crystal, symmetry, system, functional, remark, formation energy with the Fermi level at midgap [eV]
orthorhombic Cu2CdGeSe2S2, Fmm2, "N_{Se} defect, growth conditions giving the lowest defect formation energy", r²SCAN with HSE06 band edges, -, 2.65
YAgSe2, P212121, "As on Se's site, site 4a at 0.23 0.59 0.73, in the growth that favours it most", r²SCAN with HSE06 band edges, -, 1.19
monoclinic Ag3SbSe2S2, C2, "V_{Se} defect, growth conditions giving the lowest defect formation energy", r²SCAN+rVV10 with HSE06 band edges, further charges may be stable, 0.82
monoclinic CaGe4O9, C2, "O_{i} defect, growth conditions giving the lowest defect formation energy", r²SCAN with HSE06 band edges, -, 2.67